Computed values

DFT-r2SCAN run on W3Mo (#63) finished: EFG V_zz (Mo) = 0.15 ×10²¹ V/m², (V_xx − V_yy)/V_zz at the Mo site = 0.87, Mo NQCC (absolute value) = 0.080 MHz, highest nuclear quadrupole resonance frequency of molybdenum = 0.022 MHz
r²SCAN+rVV10 with HSE06 band edges run on K2AuP (#63), interstitial potassium, in the growth that favours it most finished: defect formation energy ΔH_D,q (q = +1, E_F = E_V) = 0.83 eV, defect formation energy ΔH_D,q (q = 0, E_F = E_V) = 2.28 eV
DFT-r2SCAN run on In2SnS4 (Pnma) finished: electron effective mass along [010] = 0.29 m₀, electron m* (∥ a) = 0.33 m₀, m_e*[001] = 1.4 m₀
HSE06 with spin–orbit coupling run on LaAgTeS (#166), valence-band holes finished: Seebeck coefficient at 600 K and a carrier concentration of 1e+18 cm⁻³ = 568 uV/K, Seebeck coefficient at 600 K and a carrier concentration of 1e+19 cm⁻³ = 370 uV/K, Seebeck coefficient at 600 K and a carrier concentration of 1e+20 cm⁻³ = 182 uV/K, Seebeck coefficient at 600 K and a carrier concentration of 1e+21 cm⁻³ = 73 uV/K